We ran DFT (r2SCAN) on a (11-1)-oriented monoclinic O5 Ru2 surface (space group C2/c) and found that its work function is 6.64 eV.
When a (102)-oriented tetragonal La1 N2 Ti1 surface (space group P4/nmm) is calculated with DFT (r2SCAN), the work function is 3.52 eV.
When the (001) surface of La3FeC3 (space group Cmcm) (8.2 Å film) is calculated with DFT (PBEsol), the work function is 2.87 eV.
We ran DFT (PBEsol) on a (10-10)-oriented hexagonal O1 Zr3 surface (space group P6/mmm) and found that its work function is 3.89 eV.
When a (103)-oriented tetragonal Ba3 O7 Ru1 Zr1 surface (space group I4mm) (outermost layer a half-occupied layer of O, subsurface ZrO) is calculated with DFT (r2SCAN), the work function is 3.03 eV.
When a (10-10)-oriented trigonal C3 Hf2 Nb1 surface (space group P-3m1) (8.4 Å film) is calculated with DFT (PBEsol), the work function is 3.73 eV.
When the (10-11) surface of Ga2Hf5N3 (space group R-3m) (ending in Ga over Hf, Hf, N, N and Hf) is calculated with DFT (r2SCAN), the work function is 3.65 eV.
When a (211)-oriented tetragonal Ge7 Ir2 Pt1 surface (space group I4/mmm) is calculated with DFT (r2SCAN), the work function is 4.56 eV.
When a (111)-oriented cubic Co1 Ir1 Mg1 Ta1 surface (space group F-43m) (outermost layer Co, subsurface Ta) is calculated with DFT (r2SCAN), the work function is 4.49 eV.
When a (101) film of Ag1 Sr2 (about 10 Å thick) is calculated with hybrid DFT (HSE06), the work function is 2.58 eV.
When the (110) surface of TiNbC2 (space group P4/mmm) (ending in TiNbC2 over TiNbC2) is calculated with DFT (r2SCAN), the work function is 3.83 eV.
We ran DFT (r2SCAN) on a (10-10)-oriented hexagonal Ho4 Tl5 surface (space group P63/mcm) and found that its work function is 3.49 eV.
We ran HSE12s on a (110)-oriented tetragonal Ca1 Pd5 Sc4 surface (space group P4/mmm) (9.4 Å film) and found that its work function is 3.37 eV.
When a (10-10)-oriented trigonal Ca1 Ir2 P2 surface (space group P3221) (outermost layer a half-occupied layer of P, subsurface Ca) is calculated with DFT (r2SCAN), the work function is 3.55 eV.
When a (10-1)-oriented monoclinic La1 O6 Sr5 surface (space group C2/m) is calculated with DFT (r2SCAN), the work function is 3.00 eV.
We ran DFT (r2SCAN) on the (001) surface of Ti5B6 (space group Cmmm) (ending in Ti3B2 over Ti2B4) and found that its work function is 4.02 eV.
When a (111)-oriented cubic B1 Ir6 Mg2 surface (space group Fm-3m) is calculated with DFT (r2SCAN), the work function is 4.92 eV.
We ran r2SCAN+rVV10 on a (101)-oriented tetragonal Ga1 Li1 O1 Sm2 surface (space group P4/mmm) and found that its work function is 3.05 eV.
We ran rMS-RPBEl on a (100)-oriented tetragonal Ba1 Co1 Ni1 P2 surface (space group I-4m2) (7.6 Å film) and found that its work function is 3.41 eV.
When a (11-20)-oriented hexagonal Al1 Ge5 Lu1 Mn6 surface (space group P-6m2) is calculated with DFT (r2SCAN), the work function is 3.87 eV.
We ran r2SCAN+rVV10 on a (001)-oriented monoclinic Ir1 Se1 Sn1 surface (space group P21/c) and found that its work function is 4.85 eV.
We ran r2SCAN+rVV10 on a (101)-oriented tetragonal Pd4 Sc5 Zn1 surface (space group P4/mmm) (9.6 Å film) and found that its work function is 3.80 eV.
We ran DFT (r2SCAN) on a (001)-oriented tetragonal Gd1 Tl1 surface (space group P4/mmm) (outermost layer a half-occupied layer of Gd, subsurface Tl) and found that its work function is 2.83 eV.
We ran r2SCAN+rVV10 on the (010) surface of ZrTe5 (space group Cmcm) (ending in 2 Te over Te) and found that its work function is 4.44 eV.